DFT results

With r2SCAN+D3(BJ), we obtain for InGa3AlAs5 in No. 160 a unit cell volume (hexagonal axes) of 706.6 Å³, a number of formula units Z of 3 and a volume per atom of 23.55 Å³.